{"compound": "BaBi2US6", "space_group": "R-3, no. 148", "method": "r2SCAN+rVV10", "conventional cell volume (hexagonal axes) [Å³]": 942.9, "number of formula units Z": 3}
{"compound": "InPbBi", "space_group": "Cm", "method": "PBEsol", "conventional cell volume (12 atoms) [Å³]": 358.0}
{"compound": "La2NiIr3As4", "space_group": "P-4m2", "method": "r2SCAN", "conventional cell volume (10 atoms) [Å³]": 185.8}
{"compound": "Be2SeS", "space_group": "P-4m2", "method": "r2SCAN", "volume of the conventional unit cell (4 atoms) [Å³]": 63.08, "volume per atom [Å³]": 15.77}
{"compound": "Bi2Cu2Se5", "space_group": "P-3m1, no. 164", "method": "HSE06+D3", "unit-cell volume [Å³]": 216.8, "number of formula units Z": 1, "volume per atom [Å³]": 24.09}
{"compound": "OsSbTe", "space_group": "P21/c, no. 14", "method": "r2SCAN+rVV10", "volume of the unit cell (Z = 4) [Å³]": 266.9}
{"compound": "CuCrSbO6", "space_group": "P42nm", "method": "r2SCANh", "unit cell volume (Z = 2) [Å³]": 181.6}
{"compound": "RuNb3C2N2", "space_group": "P3m1, no. 156", "method": "r2SCAN+rVV10", "unit cell volume [Å³]": 88.46, "number of formula units Z": 1}